monoclinic Sn5GeSe6 (space group No. 12)
functional: DFT (PBEsol)
unit cell volume: 612.6 Å³
number of atoms in the cell: 24

tetragonal CuNaSe (space group No. 129)
functional: r2SCANh
unit cell volume: 112.2 Å³
number of atoms in the cell: 6

hexagonal Mo3HgSe6 (space group No. 187)
functional: r2SCAN+rVV10
cell volume V (Z = 1): 213.5 Å³

orthorhombic ScLu3Se3O4 (space group No. 38)
functional: SevenNet-l3i5 (machine-learned potential)
conventional cell volume: 368.5 Å³
number of formula units Z: 2

tetragonal LiSrTeF (space group No. 129)
functional: mBEEF
unit cell volume (Z = 2): 179.1 Å³

hexagonal ZnV4C2S (space group No. 187)
functional: DFT (r2SCAN)
volume of the unit cell (Z = 1): 92.22 Å³
volume per atom: 11.53 Å³

InP (space group Cmc21)
functional: hybrid DFT (HSE06)
unit cell volume (Z = 4): 205.5 Å³
volume per atom: 25.69 Å³

trigonal Sn6C5Ge (space group No. 156)
functional: rVV10
cell volume V (12 atoms): 223.7 Å³

rhombohedral HfNF (space group No. 166)
functional: SevenNet-0 (machine-learned potential)
unit-cell volume (hexagonal axes, 18 atoms): 208.6 Å³

orthorhombic HfGeW2Si2 (space group No. 38)
functional: DFT (PBEsol)
volume of the unit cell (Z = 2): 183.1 Å³
volume per atom: 15.26 Å³

monoclinic GeSeF (space group No. 12)
functional: r2SCAN+rVV10
unit cell volume (Z = 4): 274.0 Å³
volume per atom: 22.83 Å³

orthorhombic Co3Y3Sb4 (space group No. 43)
functional: DFT (r2SCAN)
volume of the conventional unit cell (80 atoms): 1765 Å³
volume per atom: 22.06 Å³

hexagonal IrIn6TeSe (space group No. 190)
functional: DFT (PBEsol)
unit cell volume (Z = 2): 435.2 Å³

rhombohedral WZnMgCaO6 (space group No. 146)
functional: PET-OMAD-S (machine-learned potential)
unit-cell volume (hexagonal axes): 345.0 Å³
number of formula units Z: 3
volume per atom: 11.50 Å³

VNiSi (space group P-62m)
functional: DFT (r2SCAN)
remark: not the ground state
volume of the conventional unit cell (9 atoms): 109.6 Å³

rock-salt LaN (space group Fm-3m)
functional: rVV10
volume of the unit cell: 152.6 Å³
number of atoms in the cell: 8